## Y2Hg2In (space group P4/mbm)
r2SCAN meta-GGA results
unit cell volume: 254.5 Å³
number of formula units Z: 2

## orthorhombic Zn₃SeTe₂ (space group #21)
DFT (PBEsol) results
unit cell volume (12 atoms): 280.3 Å³
volume per atom: 23.36 Å³